{"compound": "CdSnO2", "space_group": "P4/mmm, tetragonal", "method": "RPBE", "cell volume V [Å³]": 62.93, "number of formula units Z": 1}
{"compound": "CaZn2Sb2", "space_group": "P-3m1, trigonal", "method": "PBEsol", "cell volume V [Å³]": 124.1, "number of atoms in the cell": 5}
{"compound": "UNiSbN", "space_group": "P4/nmm, tetragonal", "method": "r²SCAN+rVV10", "cell volume V (Z = 2) [Å³]": 135.0}
{"compound": "TiZnRh2", "space_group": "P4/mmm, tetragonal", "method": "PET-OMAD-S (machine-learned potential)", "cell volume V [Å³]": 54.47, "number of formula units Z": 1}
{"compound": "IrPt12Ag13", "space_group": "R-3, rhombohedral", "method": "r2SCAN", "cell volume V (hexagonal axes, Z = 3) [Å³]": 1246, "volume per atom [Å³]": 15.97}
{"compound": "SrAuAl", "space_group": "Pnma, orthorhombic", "method": "PBEsol", "cell volume V [Å³]": 275.5, "number of formula units Z": 4}
{"compound": "CaAg2Se2", "space_group": "P-3m1, trigonal", "method": "rev-vdW-DF2", "cell volume V (5 atoms) [Å³]": 114.5}
{"compound": "BaCa2Au2", "space_group": "Cmc21", "method": "r2SCAN", "cell volume V (20 atoms) [Å³]": 633.2}
{"compound": "Au2AlO2", "space_group": "P-3m1, trigonal", "method": "r2SCAN", "cell volume V (Z = 1) [Å³]": 60.55, "volume per atom [Å³]": 12.11}
{"compound": "Cd4SeS3", "space_group": "P-43m", "method": "Stillinger-Weber (force field)", "cell volume V [Å³]": 204.2, "number of formula units Z": 1, "volume per atom [Å³]": 25.53}
{"compound": "AgAlSiS4", "space_group": "I-4", "method": "HSE06", "cell volume V (Z = 2) [Å³]": 311.5, "volume per atom [Å³]": 22.25}
{"compound": "NbMoIr2Al4", "space_group": "P-4m2, tetragonal", "method": "r²SCAN+SOC", "cell volume V [Å³]": 120.8, "number of atoms in the cell": 8, "volume per atom [Å³]": 15.10}